DFT results

manganese zirconium nitride MnZr5N6 (C2/m, No. 12); r²SCAN; G-modulus 151 GPa; Young's modulus 375 GPa; Poisson's ratio ν 0.25; theoretical density 6.93 g/cc; bulk modulus of elasticity 246 GPa; universal anisotropy factor A_U 0.08
lanthanum cobalt rhodium nitride La2CoRhN (P4/mmm, No. 123); r²SCAN; G-modulus 40.1 GPa; Young's modulus 107 GPa; Poisson's ratio ν 0.34; theoretical density 7.76 g/cc; bulk modulus of elasticity 108 GPa; universal anisotropy factor A_U 1.7
FeNaGeO4 (Pnma, No. 62); r²SCAN; G-modulus 82 GPa; Young's modulus 206 GPa
hafnium tantalum boride HfTa2B4 (Immm, No. 71); r²SCAN; G-modulus 237 GPa; Young's modulus 556 GPa
Sc8Ge3SeS4 (R-3m, No. 166); r²SCAN; G-modulus 60.6 GPa; Young's modulus 148 GPa; Poisson's ratio ν 0.22; theoretical density 4.21 g/cc; bulk modulus of elasticity 88.9 GPa; universal anisotropy factor A_U 0.32
Ti-Mo-Rh compound Ti2MoRh (P4/mmm, No. 123); r²SCAN; G-modulus 55.9 GPa; Young's modulus 153 GPa; Poisson's ratio ν 0.37; theoretical density 8.07 g/cc; bulk modulus of elasticity 195 GPa; universal anisotropy factor A_U 1.2
yttrium palladium boride YPdB4 (I4/mmm, No. 139); r²SCAN; G-modulus 116 GPa; Young's modulus 290 GPa; Poisson's ratio ν 0.25; theoretical density 6.00 g/cc; bulk modulus of elasticity 191 GPa; universal anisotropy factor A_U 0.33
tungsten iridium boride W5Ir2B14 (P21/m, No. 11); r²SCAN; G-modulus 256 GPa; Young's modulus 607 GPa
Hf-Ir-Al compound Hf2IrAl3 (P63/mmc, No. 194); r²SCAN; G-modulus 104 GPa; Young's modulus 257 GPa; Poisson's ratio ν 0.24; theoretical density 10.5 g/cc; bulk modulus of elasticity 162 GPa; universal anisotropy factor A_U 0.09
DyP (Fm-3m); r²SCAN; G-modulus 66.5 GPa; Young's modulus 161 GPa; Poisson's ratio ν 0.21; theoretical density 7.07 g/cc; bulk modulus of elasticity 92.4 GPa; universal anisotropy factor A_U 0.44 [measured: density 7.107 g/cm³ (X-ray)]
Ca-Zn-Al compound Ca8Zn2Al (Immm, No. 71); r²SCAN; G-modulus 11.8 GPa; Young's modulus 30.5 GPa; Poisson's ratio ν 0.29; theoretical density 2.29 g/cc; bulk modulus of elasticity 24.4 GPa
Mg-Ru-Ag-In compound Mg3RuAg2In3 (P-62m, No. 189); r²SCAN; G-modulus 31.2 GPa; Young's modulus 82.5 GPa; Poisson's ratio ν 0.32; theoretical density 6.96 g/cc; bulk modulus of elasticity 75.9 GPa; universal anisotropy factor A_U 0.12